First-principles data

Calculations on BaHgSe$_2$ (#26) with r2SCAN0 yield a unit cell volume of 505.6 Å³ and a number of formula units Z of 4.
With PBEsol, we obtain for MnAgF6 (R-3) (remark: doubtful) a unit cell volume (hexagonal axes) of 307.1 Å³, a number of formula units Z of 3 and a volume per atom of 12.80 Å³.
With PBE+D3(BJ), we obtain for SnSe2 (Pa-3) a unit cell volume (12 atoms) of 299.7 Å³ and a volume per atom of 24.98 Å³.
With PBE, we obtain for Heusler LuPd$_2$Sn a unit cell volume (16 atoms) of 304.5 Å³ and a volume per atom of 19.03 Å³.
Calculations on Mn$_4$Al$_5$ (#12) with r2SCAN yield a unit cell volume of 252.2 Å³ and a number of formula units Z of 2.
With HSE06, we obtain for Zr$_2$TiVN$_4$ (#156) a unit cell volume of 82.84 Å³ and a number of formula units Z of 1.
Calculations on ordered CoIn$_{0.2}$Ga$_{0.8}$ (#123) with r2SCAN yield a unit cell volume (10 atoms) of 123.2 Å³.
With r2SCAN, we obtain for Sc$_2$NiGa (#123) a unit cell volume (4 atoms) of 68.54 Å³.
Calculations on ZrCu (P4/nmm) with r2SCAN yield a unit cell volume (Z = 2) of 69.25 Å³.
Calculations on Ti$_3$Cu$_4$Al$_2$ (#164) with r2SCAN yield a unit cell volume (9 atoms) of 125.2 Å³.
With r2SCAN+U, we obtain for Ni(ClO3)2 (P21) a unit cell volume (36 atoms) of 493.6 Å³ and a volume per atom of 13.71 Å³.
With r2SCAN+rVV10, we obtain for Sc$_6$SbS$_5$ (#12) a unit cell volume of 450.5 Å³ and a number of atoms in the cell of 24.
With MACE-MPA-0 (machine-learned potential), we obtain for PtNiSi$_2$ (#26) a unit cell volume of 109.7 Å³ and a number of atoms in the cell of 8.
Calculations on HgWMoSe$_4$ (#11) with r2SCAN+rVV10 yield a unit cell volume of 304.5 Å³ and a number of formula units Z of 2.
With LDA, we obtain for MoReS2Se2 (P-6m2) a unit cell volume (Z = 1) of 110.1 Å³.
With PBE+D3(BJ), we obtain for VSn3S8 (P2/m) a unit cell volume (Z = 1) of 252.8 Å³.